Calculated properties

When NaCl-type PrBi is calculated with r²SCAN+rVV10, the rigidity modulus is 33.3 GPa, the Young's modulus E is 83.3 GPa, the Poisson's ratio is 0.25, the density is 8.38 g/cm3, the B is 55.9 GPa and the A^U is 1.6.

We ran r²SCAN+U on NaVH₃BP₂O₁₀ (space group C2/c, no. 15) and found that its rigidity modulus is 42.2 GPa, its Young's modulus E is 104 GPa, its Poisson's ratio is 0.23, its density is 2.92 g/cm3, its B is 60.2 GPa and its A^U is 0.94.

We ran r²SCAN on Y₂Pt₄ZnAl₃ (space group P4̄m2, no. 115) and found that its rigidity modulus is 36.0 GPa, its Young's modulus E is 99.6 GPa, its Poisson's ratio is 0.38, its density is 10.1 g/cm3, its B is 140 GPa and its A^U is 1.7.

When SnSbF₅ (space group Pbcm, no. 57) is calculated with r²SCAN+rVV10, the rigidity modulus is 14.1 GPa, the Young's modulus E is 36.0 GPa, the Poisson's ratio is 0.27, the density is 5.02 g/cm3, the B is 25.9 GPa and the A^U is 1.1.

We ran r²SCAN on PrZnAsO (space group P4/nmm, no. 129) and found that its rigidity modulus is 40 GPa and its Young's modulus E is 103 GPa.

We ran r²SCAN on calcite-type AlBO₃ (space group R3̄c, no. 167) and found that its rigidity modulus is 153 GPa and its Young's modulus E is 375 GPa.

We ran r²SCAN on YRh₇ (space group Fm3̄m, no. 225) and found that its rigidity modulus is 121 GPa, its Young's modulus E is 308 GPa, its Poisson's ratio is 0.27, its density is 11.4 g/cm3, its B is 224 GPa and its A^U is 0.44.

When Sc₃Al₂ (space group P4₂/mnm, no. 136) is calculated with r²SCAN, the rigidity modulus is 53.9 GPa, the Young's modulus E is 131 GPa, the Poisson's ratio is 0.22, the density is 2.96 g/cm3, the B is 76.7 GPa and the A^U is 0.21.

We ran r²SCAN on Ba₃SrBi₂O₉ (space group P3̄m1, no. 164) and found that its rigidity modulus is 49.7 GPa, its Young's modulus E is 128 GPa, its Poisson's ratio is 0.29, its density is 7.07 g/cm3, its B is 98.5 GPa and its A^U is 0.50.

We ran r²SCAN on MgVSn₄ (space group I4/mcm, no. 140) and found that its rigidity modulus is 33.9 GPa, its Young's modulus E is 86.1 GPa, its Poisson's ratio is 0.27, its density is 6.60 g/cm3, its B is 62.8 GPa and its A^U is 0.01.

Experiment gives U2Co3Al (P63/mmc) a density of 12.97 g/cm³ (MgZn2 type, X-ray density). We ran r²SCAN on U₂Co₃Al (space group P6₃/mmc, no. 194) and found that its rigidity modulus is 58.0 GPa, its Young's modulus E is 154 GPa, its Poisson's ratio is 0.33, its density is 12.9 g/cm3, its B is 143 GPa and its A^U is 1.2.

When C₆H₈KN₅O₂ (space group C2/c, no. 15) is calculated with r²SCAN+rVV10, the rigidity modulus is 6.0 GPa, the Young's modulus E is 16.0 GPa, the Poisson's ratio is 0.34, the density is 1.58 g/cm3, the B is 14.0 GPa and the A^U is 2.8.